Computed values

When TiZn (space group P4/mmm) is calculated with r2SCAN meta-GGA, the mean Bader charge on titanium atoms is 1.01 e and the mean Bader charge on zinc atoms is -1.01 e. We ran HSE06 hybrid DFT on thortveitite-type Ca2As2O7 and found that its unit-cell parameter a is 7.056 Å, its lattice parameter b is 9.357 Å, its cell parameter along the c axis is 4.930 Å, its crystallographic density Dx is 3.563 g/cm3, its avg. NN distance rNN is 1.791 Å and its angle between the a and c axes of the conventional cell is 101.6 deg. When C9H16N2O7S (space group P21) is calculated with HSE06 hybrid DFT, the theoretical band gap Eg is 4.92 eV. When TiZn2Si (space group P4/mmm) is calculated with DFT (PBEsol) (remark: without LO-TO splitting), the highest Γ-point phonon frequency is 341 cm^-1. We ran r2SCAN meta-GGA on La2IrO6 (space group P21/c) and found that its stiffness coefficient c46 is 5.0 GPa. When Tl2HgNpBr6 (space group R3) is calculated with r²SCAN+rVV10, the ΔE_hull is 141 meV per atom, the cohesive energy of the solid is 3.07 eV per atom, the crystallographic density Dx is 5.56 g/cm3 and the formation energy with SOC is -1.098 eV per atom. When Ca2PN3 (space group Cmce) is calculated with r2SCAN meta-GGA, the phonon contribution to the Helmholtz free energy (T = 50 K) is 82 meV per atom, the phonon contribution to the Helmholtz free energy (T = 100 K) is 81 meV per atom, the phonon contribution to the Helmholtz free energy (T = 200 K) is 74 meV per atom, the phonon contribution to the Helmholtz free energy (T = 298 K) is 61 meV per atom, the phonon contribution to the Helmholtz free energy (T = 600 K) is -13 meV per atom and the phonon contribution to the Helmholtz free energy (T = 1000 K) is -164 meV per atom. When Ba3CaTi2O8 (space group P-3m1) is calculated with r²SCAN shifted to the HSE06 gap, the photon energy at which the direct absorption coefficient reaches 1 μm⁻¹ is 5.97 eV, the theoretical onset energy in excess of the band gap Eg is 0.04 eV, the photon energy at which the direct absorption coefficient reaches 10 μm⁻¹ is 6.15 eV, the α at 589 nm (direct transitions only) is 0.00 per μm and the photovoltaic efficiency limit of a 0.5 μm film from direct optical transitions is 0.0 %. When GaSe (space group P-6m2) (T = 600 K) is calculated with r²SCAN+rVV10, the cubic-to-harmonic force ratio in percent at classical thermal displacements is 24, the four-phonon percentage of the total scattering rate of heat-carrying phonons is 17 and the percentage contribution of tunneling to thermal conductivity is 1. We ran r²SCAN+rVV10 on Te (10-10) with a Bi2Se3 (0001) overlayer and found that its W_sep is 0.230 J/m2 and its smallest cross-interface atomic separation is 3.36 Å. When K2BaThTe4 (space group P2/m) is calculated with HSE06 hybrid DFT, the theoretical direct gap Eg^dir is 1.95 eV, the theoretical Eg (with SOC) is 1.75 eV and the theoretical lowest direct energy gap with spin–orbit effects is 1.75 eV. When La2Ir4GaSb3 (space group P-4m2) is calculated with r2SCAN meta-GGA, the shear elastic modulus is 49.1 GPa, the E-modulus is 132 GPa, the Poisson coefficient is 0.35, the crystallographic density Dx is 11.7 g/cm3, the bulk modulus under hydrostatic loading is 146 GPa and the elastic anisotropy index Aᵁ is 0.13. We ran Boltzmann equation in r²SCAN on TiO2(H) (temperature: 300) and found that its κl,avg (300 K, phonon BTE, r2SCAN) is 5.64 W m⁻¹ K⁻¹, its lowest directional κL at 300 K (r2SCAN) is 3.98 W m⁻¹ K⁻¹, its lattice thermal conductivity anisotropy κ_max/κ_min at 300 K (r2SCAN) is 2.2, its mean relative phonon linewidth at 300 K (r2SCAN) is 4.6 % and its relative coherence contribution to the lattice thermal conductivity at 300 K (BTE, r2SCAN) is 10.68 %. In experiments on TiO2 (tetragonal), the thermal conductivity is 8.3 W/(m K). We ran r2SCAN meta-GGA on SrInAl (space group Ima2) and found that its Al–Al nearest-neighbor distance is 2.81 Å, its nearest-neighbour In–Al distance is 2.85 Å and its nearest-neighbour Sr–In distance is 3.33 Å. We ran HSE06 hybrid DFT on Cd2P2Se6 (space group R-3) and found that its ε_inf is 6.73, its RI is 2.59, its birefringence is 0.463, its sub-gap reflectivity R is 0.197 and its αe is 38.9 Å³ per formula unit. When Ta3SBr7 (space group Cm) is calculated with r²SCAN+SOC (remark: The undoped crystal's own electrons and holes change the coefficient by 10 μV/K or more up to 10¹⁸ per cm³ at 600 K and up to 10¹⁹ at 900 K, and the second set's often at heavier doping and lower temperature too. Those values, of which some even have their sign reversed, hang on the gap, and on giving electrons and holes the same relaxation time. r2SCAN usually makes a gap too narrow. HSE06 gives these bands a gap of 1.58 eV; The holes are so heavy that they may hop rather than move in bands, which the calculation assumes), the intrinsic thermopower at 600 K is -430 μV/K and the intrinsic thermopower at 900 K is -320 μV/K.